NbTaLi2O6 (space group #146), V_{Ta} (q = 0), 40-atom cell by r2SCAN -> net spin magnetisation per cell 5.001 Bohr magnetons, maximum atom-resolved spin moment 0.885 Bohr magnetons
Cu2Pb2Te3 (space group #62) by r²SCAN+rVV10 (remark: without LO-TO splitting) -> highest phonon wavenumber at q = 0 (without LO–TO splitting) 231 cm⁻¹
Cu2LaO4 (space group #15) by r2SCAN -> calculated smallest direct band-gap energy E_g,dir 0.46 eV
Al3BN4 (space group P-43m) by PBEsol -> theoretical density 3.322 g/cm^3, mean distance to the closest neighbouring atom 1.735 Å, lattice parameter a 4.196 Å, mean interatomic distance between boron and its 4 nearest neighbouring atoms 1.649 Å, mean interatomic distance between aluminum and its 4 nearest neighbouring atoms 1.879 Å
SnAgAuPd2 (space group #156) by PET-MAD-S 1.6 (machine-learned potential) -> formation energy from the elements -0.17 eV atom⁻¹
Hf3N2S (space group #160) by r2SCAN -> cell volume per atom 13.4 Å^3/atom
TaLa2LiO6 (space group #148) by HSE06 -> calculated E_gap 5.78 eV
ZnTe (space group F-43m) by PBEsol+D3(BJ) -> calculated E_gap 1.46 eV; vs measured: band gap 2.3 eV (bulk)